First-principles data

MgWO4 (Imma) | DFT-r2SCAN | cell volume V (24 atoms): 310.3 Å³ | volume per atom: 12.93 Å³
epsilon-Cu$_{15}$Si$_4$ | DFT-r2SCAN | cell volume V: 888.4 Å³ | number of formula units Z: 4
Co$_{13}$Fe$_4$SmTm (R3m) | DFT-PBE | cell volume V (hexagonal axes, 57 atoms): 733.0 Å³
Cs8Ga5H15 (Fd-3) | DFT-r2SCAN | cell volume V: 5150 Å³ | number of formula units Z: 8
B11 TiAu (P4/nmm) | DFT-PBE | cell volume V: 68.60 Å³ | number of formula units Z: 2
HfZrGeSnO8 (I-4) | DFT-PBE | cell volume V (24 atoms): 268.6 Å³ | volume per atom: 11.19 Å³
Al$_7$PSb$_6$ (I$\bar{4}$m2) | DFT-HSE06 | cell volume V (28 atoms): 781.9 Å³ | volume per atom: 27.93 Å³
InBiSb$_2$Te$_6$ (Cm) | PBE+D3(BJ) | cell volume V (Z = 2): 633.8 Å³
WSn$_3$O$_8$ (Immm) | PET-OMat-S (machine-learned potential) | cell volume V (Z = 2): 301.5 Å³
Sc4Zr2Al2SiC (I4/mmm) | PET-OMat-S (machine-learned potential) | cell volume V: 421.5 Å³ | number of formula units Z: 2
PbLu$_3$C (Pm$\bar{3}$m) | PET-OMat-S (machine-learned potential) | cell volume V: 109.4 Å³ | number of atoms in the cell: 5
graphite (C) (P63/mmc) | r2SCAN+rVV10 | cell volume V (4 atoms): 34.76 Å³